Q: What does DFT (r2SCAN) give for tetragonal CaScRh2 [P4/mmm]?
A: The states at the Fermi level per eV per atom of its element (Ca 3d) is 0.21, the states at the Fermi level per eV per atom of its element (Sc 3d) is 0.28 and the states at the Fermi level per eV per atom of its element (Rh 4d) is 0.21.

Q: What does DFT (r2SCAN) give for Mg7Pd2Zn [P3m1]?
A: The states at the Fermi level per eV per atom of its element (Pd 4d) is 0.091 and the states at the Fermi level per eV per atom of its element (Zn 3d) is 0.004.

Q: What does DFT (r2SCAN) give for Zr3Pt2In3 [P-62m]?
A: The states at the Fermi level per eV per atom of its element (Zr 4d) is 0.81, the states at the Fermi level per eV per atom of its element (Pt 5d) is 0.28, the states at the Fermi level per eV per atom of its element (In 5s) is 0.040 and the states at the Fermi level per eV per atom of its element (In 5p) is 0.17.

Q: What does DFT (r2SCAN) give for tetragonal CrNi6Au [P4/mmm]?
A: The states at the Fermi level per eV per atom of its element (Cr 3d) is 1.33, the states at the Fermi level per eV per atom of its element (Ni 3d) is 0.86 and the states at the Fermi level per eV per atom of its element (Au 5d) is 0.19.

Q: What does DFT (r2SCAN) give for Ba2PdO4 [I4/mmm]?
A: The states at the Fermi level per eV per atom of its element (Ba 5d) is 0.049, the states at the Fermi level per eV per atom of its element (Pd 4d) is 1.32 and the states at the Fermi level per eV per atom of its element (O 2p) is 0.50.

Task: estimate the r2SCAN+rVV10 result for tetragonal Ca3Bi5 [I-4m2].
Answer: states at the Fermi level per eV per atom of its element (Ca 3d) 0.28, states at the Fermi level per eV per atom of its element (Bi 6s) 0.028 and states at the Fermi level per eV per atom of its element (Bi 6p) 0.44

Task: estimate the DFT (r2SCAN) result for tetragonal La2Ir3PdGa4 [P-4m2].
Answer: states at the Fermi level per eV per atom of its element (La 5d) 0.69, states at the Fermi level per eV per atom of its element (La 4f) 0.10, states at the Fermi level per eV per atom of its element (Ir 5d) 0.48, states at the Fermi level per eV per atom of its element (Pd 4d) 0.19, states at the Fermi level per eV per atom of its element (Ga 4s) 0.060 and states at the Fermi level per eV per atom of its element (Ga 4p) 0.46

Q: What does DFT (r2SCAN) give for cubic Rh2CuBi [Fm-3m]?
A: The states at the Fermi level per eV per atom of its element (Rh 4d) is 1.02, the states at the Fermi level per eV per atom of its element (Cu 3d) is 0.12, the states at the Fermi level per eV per atom of its element (Bi 6s) is 0.14 and the states at the Fermi level per eV per atom of its element (Bi 6p) is 0.43.

Task: estimate the r2SCAN+U result for triclinic Ag2Fe(BO3)2 [P-1].
Answer: states at the Fermi level per eV per atom of its element (Ag 4d) 0.32, states at the Fermi level per eV per atom of its element (Fe 3d) 0.033, states at the Fermi level per eV per atom of its element (B 2p) 0.005 and states at the Fermi level per eV per atom of its element (O 2p) 0.12

Task: estimate the DFT (r2SCAN) result for orthorhombic Ta3W3Mo2 [Immm].
Answer: states at the Fermi level per eV per atom of its element (Ta 5d) 0.31, states at the Fermi level per eV per atom of its element (W 5d) 0.41 and states at the Fermi level per eV per atom of its element (Mo 4d) 0.35

Task: estimate the DFT (r2SCAN) result for orthorhombic La2Ni8RhAl [Cmmm].
Answer: states at the Fermi level per eV per atom of its element (La 5d) 0.33, states at the Fermi level per eV per atom of its element (La 4f) 0.046, states at the Fermi level per eV per atom of its element (Ni 3d) 0.70, states at the Fermi level per eV per atom of its element (Rh 4d) 0.82 and states at the Fermi level per eV per atom of its element (Al 3p) 0.33

Q: What does DFT (r2SCAN) give for orthorhombic Y2Ni2Ge3 [Cmcm]?
A: The states at the Fermi level per eV per atom of its element (Y 4d) is 0.50, the states at the Fermi level per eV per atom of its element (Ni 3d) is 0.63, the states at the Fermi level per eV per atom of its element (Ge 4s) is 0.017 and the states at the Fermi level per eV per atom of its element (Ge 4p) is 0.25.

Q: What does DFT (r2SCAN) give for orthorhombic BaCuSi2 [Pmmn]?
A: The states at the Fermi level per eV per atom of its element (Ba 5d) is 0.46, the states at the Fermi level per eV per atom of its element (Cu 3d) is 0.075 and the states at the Fermi level per eV per atom of its element (Si 3p) is 0.24.

Task: estimate the r2SCAN+U result for cubic BiCu3Ni4O12 [Im-3].
Answer: states at the Fermi level per eV per atom of its element (Bi 6s) 0.027, states at the Fermi level per eV per atom of its element (Bi 6p) 0.006, states at the Fermi level per eV per atom of its element (Cu 3d) 0.068, states at the Fermi level per eV per atom of its element (Ni 3d) 0.22 and states at the Fermi level per eV per atom of its element (O 2p) 0.19

Task: estimate the DFT (r2SCAN) result for CrCo5Ga4 [P4/mmm].
Answer: states at the Fermi level per eV per atom of its element (Cr 3d) 1.17, states at the Fermi level per eV per atom of its element (Co 3d) 0.39, states at the Fermi level per eV per atom of its element (Ga 4s) 0.009 and states at the Fermi level per eV per atom of its element (Ga 4p) 0.11

Task: estimate the DFT (r2SCAN) result for orthorhombic Dy2CuGe6 [Amm2].
Answer: states at the Fermi level per eV per atom of its element (Dy 5d) 0.28, states at the Fermi level per eV per atom of its element (Cu 3d) 0.066, states at the Fermi level per eV per atom of its element (Ge 4s) 0.024 and states at the Fermi level per eV per atom of its element (Ge 4p) 0.17

Q: What does DFT (r2SCAN) give for cubic La3Ni3Sb4 [I-43d]?
A: The states at the Fermi level per eV per atom of its element (La 5d) is 0.63, the states at the Fermi level per eV per atom of its element (La 4f) is 0.12, the states at the Fermi level per eV per atom of its element (Ni 3d) is 1.18, the states at the Fermi level per eV per atom of its element (Sb 5s) is 0.024 and the states at the Fermi level per eV per atom of its element (Sb 5p) is 0.80.

Q: What does DFT (r2SCAN) give for orthorhombic Y2IrCuGa4 [Amm2]?
A: The states at the Fermi level per eV per atom of its element (Y 4d) is 0.56, the states at the Fermi level per eV per atom of its element (Ir 5d) is 0.34, the states at the Fermi level per eV per atom of its element (Cu 3d) is 0.077, the states at the Fermi level per eV per atom of its element (Ga 4s) is 0.024 and the states at the Fermi level per eV per atom of its element (Ga 4p) is 0.24.

Task: estimate the DFT (r2SCAN) result for Hf2RhGa2 [P4/mbm].
Answer: states at the Fermi level per eV per atom of its element (Hf 5d) 0.62, states at the Fermi level per eV per atom of its element (Rh 4d) 0.41, states at the Fermi level per eV per atom of its element (Ga 4s) 0.015 and states at the Fermi level per eV per atom of its element (Ga 4p) 0.14

Q: What does DFT (r2SCAN) give for CaLaAgAu [F-43m]?
A: The states at the Fermi level per eV per atom of its element (Ca 3d) is 0.44, the states at the Fermi level per eV per atom of its element (La 5d) is 1.22, the states at the Fermi level per eV per atom of its element (La 4f) is 0.15, the states at the Fermi level per eV per atom of its element (Ag 4d) is 0.054 and the states at the Fermi level per eV per atom of its element (Au 5d) is 0.070.

Q: What does r2SCAN+U give for triclinic Mn8O13F3 [P1]?
A: The states at the Fermi level per eV per atom of its element (Mn 3d) is 0.058, the states at the Fermi level per eV per atom of its element (O 2p) is 0.033 and the states at the Fermi level per eV per atom of its element (F 2p) is 0.016.

Task: estimate the DFT (r2SCAN) result for YNiSn [Pnma].
Answer: states at the Fermi level per eV per atom of its element (Y 4d) 0.55, states at the Fermi level per eV per atom of its element (Ni 3d) 0.51, states at the Fermi level per eV per atom of its element (Sn 5s) 0.020 and states at the Fermi level per eV per atom of its element (Sn 5p) 0.38

Q: What does DFT (r2SCAN) give for tetragonal FeGa4Al [I4/mcm]?
A: The states at the Fermi level per eV per atom of its element (Fe 3d) is 0.71, the states at the Fermi level per eV per atom of its element (Ga 4s) is 0.055, the states at the Fermi level per eV per atom of its element (Ga 4p) is 0.22 and the states at the Fermi level per eV per atom of its element (Al 3p) is 0.083.

Q: What does DFT (r2SCAN) give for tetragonal Sc7Sn3N2 [I4/mmm]?
A: The states at the Fermi level per eV per atom of its element (Sc 3d) is 0.79, the states at the Fermi level per eV per atom of its element (Sn 5s) is 0.004, the states at the Fermi level per eV per atom of its element (Sn 5p) is 0.10 and the states at the Fermi level per eV per atom of its element (N 2p) is 0.033.

Task: estimate the DFT (r2SCAN) result for orthorhombic SrLaGe2 [Pmc2_1].
Answer: states at the Fermi level per eV per atom of its element (Sr 4d) 0.50, states at the Fermi level per eV per atom of its element (La 5d) 0.78, states at the Fermi level per eV per atom of its element (La 4f) 0.093, states at the Fermi level per eV per atom of its element (Ge 4s) 0.038 and states at the Fermi level per eV per atom of its element (Ge 4p) 0.21

Task: estimate the DFT (r2SCAN) result for hexagonal FrHg3F9 [P6/mmm].
Answer: states at the Fermi level per eV per atom of its element (Hg 5d) 0.47 and states at the Fermi level per eV per atom of its element (F 2p) 0.28

Task: estimate the DFT (r2SCAN) result for orthorhombic MgTi5Pd6 [Immm].
Answer: states at the Fermi level per eV per atom of its element (Ti 3d) 1.25 and states at the Fermi level per eV per atom of its element (Pd 4d) 0.28

Task: estimate the DFT (r2SCAN) result for hexagonal SrCu6Si4 [P-6m2].
Answer: states at the Fermi level per eV per atom of its element (Sr 4d) 0.27, states at the Fermi level per eV per atom of its element (Cu 3d) 0.13 and states at the Fermi level per eV per atom of its element (Si 3p) 0.44

Task: estimate the DFT (r2SCAN) result for orthorhombic BaRh2Al5 [Immm].
Answer: states at the Fermi level per eV per atom of its element (Ba 5d) 0.43, states at the Fermi level per eV per atom of its element (Rh 4d) 0.39 and states at the Fermi level per eV per atom of its element (Al 3p) 0.36

Task: estimate the DFT (r2SCAN) result for MnP-type RhSb.
Answer: states at the Fermi level per eV per atom of its element (Rh 4d) 0.45, states at the Fermi level per eV per atom of its element (Sb 5s) 0.064 and states at the Fermi level per eV per atom of its element (Sb 5p) 0.20

Task: estimate the DFT (r2SCAN) result for tetragonal Ca2MgAg2 [P4/mbm].
Answer: states at the Fermi level per eV per atom of its element (Ca 3d) 0.49 and states at the Fermi level per eV per atom of its element (Ag 4d) 0.024

Task: estimate the r2SCAN+U result for Ba2FePtO6 [Fm-3m].
Answer: states at the Fermi level per eV per atom of its element (Ba 5d) 0.059, states at the Fermi level per eV per atom of its element (Fe 3d) 0.053, states at the Fermi level per eV per atom of its element (Pt 5d) 1.03 and states at the Fermi level per eV per atom of its element (O 2p) 0.34